DFT results

## amorphous Pb0.38Nb0.32Bi0.3O1.63
r²SCAN+rVV10 results
remark: a learned potential made the glass
vibrational entropy at 300 K: 3.37 k_B per atom
zero-point vibrational energy: 54.6 meV per atom

## amorphous Mo50Nb32Ni18
DFT-r2SCAN results
remark: a learned potential made the glass; some cells are partly ordered
vibrational entropy at 300 K: 4.03 k_B per atom
zero-point vibrational energy: 30.9 meV per atom

## amorphous Ta0.33W0.31Ba0.19Ti0.17O2.285
r²SCAN+rVV10 results
remark: a learned potential made the glass
vibrational entropy at 300 K: 2.68 k_B per atom
zero-point vibrational energy: 70.4 meV per atom

## amorphous As31Ge16Se53
r²SCAN+rVV10 results
remark: a learned potential made the glass
vibrational entropy at 300 K: 4.82 k_B per atom
zero-point vibrational energy: 27.8 meV per atom

## amorphous Si0.41Al0.3La0.29OxNy (N/(N+O) = 0.32)
r²SCAN+rVV10 results
remark: a learned potential made the glass
vibrational entropy at 300 K: 2.00 k_B per atom
zero-point vibrational energy: 87.4 meV per atom

## amorphous Hf0.7La0.23Al0.07OxNy (N/(N+O) = 0.43)
r²SCAN+rVV10 results
remark: a learned potential made the glass
vibrational entropy at 300 K: 2.63 k_B per atom
zero-point vibrational energy: 64.6 meV per atom

## amorphous As47Ge22Se31
r²SCAN+rVV10 results
remark: a learned potential made the glass
vibrational entropy at 300 K: 4.63 k_B per atom
zero-point vibrational energy: 28.3 meV per atom

## amorphous Ge36S25Te39
r²SCAN+rVV10 results
remark: a learned potential made the glass
vibrational entropy at 300 K: 4.85 k_B per atom
zero-point vibrational energy: 28.6 meV per atom

## amorphous Ge35S50Te15
r²SCAN+rVV10 results
remark: a learned potential made the glass
vibrational entropy at 300 K: 4.13 k_B per atom
zero-point vibrational energy: 36.9 meV per atom

## amorphous Si0.75Ca0.25OxNy (N/(N+O) = 0.18)
r²SCAN+rVV10 results
remark: a learned potential made the glass
vibrational entropy at 300 K: 1.78 k_B per atom
zero-point vibrational energy: 96.6 meV per atom

## amorphous Hf0.83W0.17O2.17
r²SCAN+rVV10 results
remark: a learned potential made the glass
vibrational entropy at 300 K: 2.49 k_B per atom
zero-point vibrational energy: 69.0 meV per atom

## amorphous Si0.6B0.4OxNy (N/(N+O) = 0.5)
r²SCAN+rVV10 results
remark: a learned potential made the glass
vibrational entropy at 300 K: 1.32 k_B per atom
zero-point vibrational energy: 119 meV per atom